Q: What does r2SCAN + spin-orbit coupling give for mobile electrons in Mo$_2$PbTl$_2$O$_8$ [R-3m]?
A: The Seebeck coefficient at 600 K (doping 1e+18 per cm³) is -674 μV/K, the Seebeck coefficient at 600 K (doping 1e+19 per cm³) is -475 μV/K, the Seebeck coefficient at 600 K (doping 1e+20 per cm³) is -277 μV/K and the Seebeck coefficient at 600 K (doping 1e+21 per cm³) is -87 μV/K.

Task: estimate the HSE06 + spin-orbit coupling result for holes in GaNbO4 [Pnc2].
Answer: Seebeck coefficient at 600 K (doping 1e+18 per cm³) 749 μV/K, Seebeck coefficient at 600 K (doping 1e+19 per cm³) 551 μV/K, Seebeck coefficient at 600 K (doping 1e+20 per cm³) 352 μV/K and Seebeck coefficient at 600 K (doping 1e+21 per cm³) 159 μV/K

Task: estimate the HSE06 + spin-orbit coupling result for mobile electrons in Pd$_3$NaSi$_2$ [Imm2].
Answer: Seebeck coefficient at 600 K (doping 1e+18 per cm³) -13 μV/K, Seebeck coefficient at 600 K (doping 1e+19 per cm³) -13 μV/K, Seebeck coefficient at 600 K (doping 1e+20 per cm³) -13 μV/K and Seebeck coefficient at 600 K (doping 1e+21 per cm³) -9 μV/K

Task: estimate the HSE06 + spin-orbit coupling result for mobile electrons in Sb$_2$O$_6$S [P2$_1$2$_1$2].
Answer: Seebeck coefficient at 600 K (doping 1e+18 per cm³) -704 μV/K, Seebeck coefficient at 600 K (doping 1e+19 per cm³) -506 μV/K, Seebeck coefficient at 600 K (doping 1e+20 per cm³) -312 μV/K and Seebeck coefficient at 600 K (doping 1e+21 per cm³) -144 μV/K